First-principles data

formula	symmetry	method	result
LiMnCo2	Fm-3m	r2SCAN+rVV10	volume of the unit cell (16 atoms) 176.2 Å³
Ga3InB2P6	C2	PBEsol	volume of the unit cell 419.1 Å³; number of atoms in the cell 24; volume per atom 17.46 Å³
AlInZnTe4	I-4	r2SCAN	volume of the unit cell (14 atoms) 460.3 Å³
Os8ScLu3	P3m1	r2SCAN	volume of the unit cell (12 atoms) 205.5 Å³
GaAlNb6	P-4m2	SevenNet-0 (machine-learned potential)	volume of the unit cell (16 atoms) 281.7 Å³
Al3In4P4As3	R3m	PET-MAD-S 1.6 (machine-learned potential)	volume of the unit cell (hexagonal axes, 42 atoms) 1028 Å³
FeCo3	Pm-3m	PBEsol	volume of the unit cell 42.40 Å³; number of atoms in the cell 4
KRb3H4	Cmmm	PBEsol	volume of the unit cell 400.6 Å³; number of formula units Z 2
SnS2	I4/m	PBE+D3(BJ)	volume of the unit cell 637.4 Å³; number of formula units Z 8; volume per atom 26.56 Å³
Rh7B3	P6_3mc	r2SCAN	volume of the unit cell (Z = 2) 231.8 Å³
AlInF6	P2_1/c	r2SCAN	volume of the unit cell 205.9 Å³; number of formula units Z 2; volume per atom 12.87 Å³
PtCs2C2	P-3m1	MS2	volume of the unit cell 145.6 Å³; number of formula units Z 1
GaAgOS	R3m	MACE-MPA-0 (machine-learned potential)	volume of the unit cell (hexagonal axes, Z = 3) 177.0 Å³; volume per atom 14.75 Å³
Al3Ga3As5Sb	P3m1	LDA	volume of the unit cell 278.3 Å³; number of atoms in the cell 12
CuLaGeSe4	I-4	r2SCAN+rVV10	volume of the unit cell (Z = 2) 349.9 Å³
Co4GeTi	P-6m2	PBE	volume of the unit cell (6 atoms) 70.76 Å³
Li3Be2B	R-3m	r2SCAN	volume of the unit cell (hexagonal axes) 550.4 Å³; number of formula units Z 6
Al2CuRh	P4/mmm	MACE-MPA-0 (machine-learned potential)	volume of the unit cell (Z = 1) 53.21 Å³
Sn2HfO6	I4/mmm	r2SCAN+rVV10	volume of the unit cell (Z = 2) 193.9 Å³; volume per atom 10.77 Å³
Na2GeBr4	Cmmm	HSE06	volume of the unit cell 425.1 Å³; number of atoms in the cell 14; volume per atom 30.36 Å³
In3NPAs	P3m1	MACE-MPA-0 (machine-learned potential)	volume of the unit cell (6 atoms) 141.7 Å³; volume per atom 23.62 Å³
cubic Laves phase BiAu2	-	PBE	volume of the unit cell (Z = 8) 528.2 Å³; volume per atom 22.01 Å³
Al2AgPd6	Fmmm	r2SCAN	volume of the unit cell (36 atoms) 532.9 Å³
NbRu3	P63/mmc	PBEsol	volume of the unit cell 114.3 Å³; number of atoms in the cell 8; volume per atom 14.29 Å³